DFT results

- Mn3CrMo2 in R-3m, +0.5% (0001) biaxial strain: HSE average DOS within approximately ±0.2 eV of the Fermi level 0.824 states/eV per atom, strain energy per atom -3.146 meV/atom, average of the two in-plane principal stresses (tension taken as positive) -2.608 GPa
- Ru3Ta in I4/mmm: GGA-PBEsol average DOS within approximately ±0.2 eV of the Fermi level 1.031 states/eV per atom, average band velocity magnitude at EF 4.389 10⁵ m/s, arithmetic mean of the Voigt and Reuss shear moduli 144.1 GPa, modulus of elasticity (Hill average) 373.4 GPa, c11 420.0 GPa, c12 263.5 GPa
- Al6ZnCa in P4/mmm: r²SCAN average DOS within approximately ±0.2 eV of the Fermi level 0.241 states/eV per atom
- GaIr2Ti in Fm-3m: DFT-LDA average DOS within approximately ±0.2 eV of the Fermi level 1.328 states/eV per atom, average band velocity magnitude at EF 1.828 10⁵ m/s